CrNbVO6 (space group P42nm, #102), transition: Curie by r²SCAN fit to orders => magnon bandwidth W from a fit to the energies of magnetic configurations 139 meV, spin-wave stiffness constant from a fit to the energies of magnetic configurations 88 meV Å²
KVCl2F2 (space group P4/mbm, #127) by r²SCAN+U fit to orders => magnon bandwidth W from a fit to the energies of magnetic configurations 6 meV, θ_CW (fit to energies of magnetic configurations) -4 K, spin-wave velocity v_sw from exchange constants fitted to different magnetic orders 1.9 km s⁻¹, Néel temperature in the mean-field approximation from a fit to the energies of magnetic configurations 16 K
K2MgCoF6 (space group P4/mmm, #123) by r²SCAN+U fit to orders => magnon bandwidth W from a fit to the energies of magnetic configurations 24 meV, θ_CW (fit to energies of magnetic configurations) -146 K, spin-wave velocity v_sw from exchange constants fitted to different magnetic orders 10.4 km s⁻¹, Néel temperature in the mean-field approximation from a fit to the energies of magnetic configurations 141 K
LiNbO3-type PbNiO3 by r²SCAN+U fit to orders => magnon bandwidth W from a fit to the energies of magnetic configurations 47 meV, θ_CW (fit to energies of magnetic configurations) -188 K, spin-wave velocity v_sw from exchange constants fitted to different magnetic orders 16.4 km s⁻¹, Néel temperature in the mean-field approximation from a fit to the energies of magnetic configurations 181 K
Li2CrCl4 (space group C2/c, #15) by r²SCAN+U fit to orders => magnon bandwidth W from a fit to the energies of magnetic configurations 3 meV, θ_CW (fit to energies of magnetic configurations) -15 K, spin-wave velocity v_sw from exchange constants fitted to different magnetic orders 1.4 km s⁻¹, Néel temperature in the mean-field approximation from a fit to the energies of magnetic configurations 19 K
CsCo2F7 (space group P4/mmm) by r²SCAN+U fit to orders => magnon bandwidth W from a fit to the energies of magnetic configurations 85 meV, θ_CW (fit to energies of magnetic configurations) -690 K, spin-wave velocity v_sw from exchange constants fitted to different magnetic orders 31.3 km s⁻¹, Néel temperature in the mean-field approximation from a fit to the energies of magnetic configurations 656 K
PbNi2F6 (space group Fm-3m, #225) by r²SCAN+U fit to orders => magnon bandwidth W from a fit to the energies of magnetic configurations 78 meV, θ_CW (fit to energies of magnetic configurations) -330 K, spin-wave velocity v_sw from exchange constants fitted to different magnetic orders 27.2 km s⁻¹, Néel temperature in the mean-field approximation from a fit to the energies of magnetic configurations 306 K
KMnCl3 (space group I4/mcm, #140) by r²SCAN+U+rVV10 fit to orders => magnon bandwidth W from a fit to the energies of magnetic configurations 14 meV, θ_CW (fit to energies of magnetic configurations) -162 K, spin-wave velocity v_sw from exchange constants fitted to different magnetic orders 6.6 km s⁻¹; vs experiment: KMnCl3 (β): Curie-Weiss temperature 1.5 K (fit above 24.3 K)
spinel CdCr2S4 (space group Fd-3m), transition: Curie by r²SCAN fit to orders => magnon bandwidth W from a fit to the energies of magnetic configurations 65 meV, spin-wave stiffness constant from a fit to the energies of magnetic configurations 45 meV Å²
TiVF6 (space group P312, #149) by r²SCAN+U fit to orders => magnon bandwidth W from a fit to the energies of magnetic configurations 26 meV, θ_CW (fit to energies of magnetic configurations) 113 K, spin-wave stiffness constant from a fit to the energies of magnetic configurations 112 meV Å²